First-principles data

We ran r2SCAN meta-GGA on MnGa2Se4 (I-42m) and found that its C$_{11}$ is 64.1 GPa, its C$_{12}$ is 45.1 GPa, its C$_{13}$ is 26.8 GPa, its C$_{33}$ is 54.5 GPa, its C$_{44}$ is 23.2 GPa and its C$_{66}$ is 43.6 GPa. When Bi3AsSe3 (P21/m) is calculated with r²SCAN+rVV10, the C$_{11}$ is 42.2 GPa, the C$_{12}$ is 27.6 GPa, the C$_{13}$ is 4.2 GPa, the C$_{22}$ is 89.6 GPa, the C$_{23}$ is 7.4 GPa and the C$_{33}$ is 76.3 GPa.